Calculations on MgV2O4 in I41/a with GW (G₀W₀@r²SCAN) yield a calculated direct band gap of 1.40 eV, a calculated band gap in the presence of spin-orbit coupling of 1.37 eV, a quasiparticle renormalization factor Z at the VBM of 0.61 and a Z(CBM) of 0.61.
Calculations on Sr₂AlRu₂VO₁₀ in C2 with HSE06 hybrid DFT yield a calculated direct band gap of 1.78 eV.
Calculations on HgNiO₂ in R-3m with HSE06 hybrid DFT yield a calculated direct band gap of 2.35 eV and a calculated band gap in the presence of spin-orbit coupling of 2.19 eV.
With HSE06 hybrid DFT, we obtain for wurtzite beryllium selenide in P6₃mc a calculated direct band gap of 4.98 eV. Experiment gives BeSe (zincblende, F-43m) a smallest direct gap of 5.5 eV (direct gap at zone centre).
Calculations on KPdPS4 in I4/mcm with r²SCAN+rVV10 yield a calculated direct band gap of 1.69 eV.
With HSE06 hybrid DFT, we obtain for CaP3NOF18 in P3 a calculated direct band gap of 5.09 eV.
With HSE06 hybrid DFT, we obtain for PtAsP in P2₁3 a calculated direct band gap of 1.79 eV and a calculated band gap in the presence of spin-orbit coupling of 1.11 eV.
With r2SCAN meta-GGA, we obtain for Bi₂MgO₅ in P2₁/c a calculated direct band gap of 1.50 eV and a calculated band gap in the presence of spin-orbit coupling of 1.31 eV.
With HSE06 hybrid DFT, we obtain for BaP₄O₁₁ in P2₁/c a calculated direct band gap of 7.14 eV and a calculated band gap in the presence of spin-orbit coupling of 7.11 eV.
With HSE06 hybrid DFT, we obtain for C₂₈H₂₆Cl₆N₄Pt in P-1 a calculated direct band gap of 3.21 eV, a calculated band gap in the presence of spin-orbit coupling of 3.23 eV and a calculated spin-orbit-corrected direct band-gap energy of 3.23 eV.
With HSE06 hybrid DFT, we obtain for BaSrHgSn in F-43m a calculated direct band gap of 0.70 eV.
Calculations on HgBeSe₂ in I-42d with HSE06 hybrid DFT yield a calculated direct band gap of 1.86 eV, a calculated band gap in the presence of spin-orbit coupling of 1.76 eV and a calculated spin-orbit-corrected direct band-gap energy of 1.76 eV.